Calculated properties

Within DFT-PBEsol, KZn4SnAs2 (R-3m) is found to have a magnetic moment per formula unit of 0.00 μB.
Mn5Ge3 (P63/mcm) was studied in DFT-PBE, where its net magnetisation per formula unit equals 13.23 μ_B.
FeGa2Al6 (P-62m) was studied in HSE12s (remark: doubtful: it relaxed to a cell whose proportions differ from the given one's by over 8%; other calculations of this phase find no net moment), where its net magnetic moment equals 1.85 μB/formula unit.
Within DFT-PBEsol, Fe4Co4SiGe3 (Pm) (remark: another spin order may be lower) is found to have a total magnetic moment per formula unit of 9.85 μB.
Within PBE+D3(BJ), CuAl2SnO6 (P-3m1) (remark: another spin order may be lower) is found to have a magnetic moment per formula unit of 1.18 μB.
CaZnPCl (P63mc) was studied in DFT-HSE06, where its total spin moment equals 0.00 μB/formula unit.
Within DFT-HSE06, Bi2SbAsO8 (P-1) is found to have a magnetic moment of 0.00 μB per formula unit.
Pb2SnO4 (Pbam) was studied in r2SCAN+rVV10, where its net moment per formula unit equals 0.00 μB.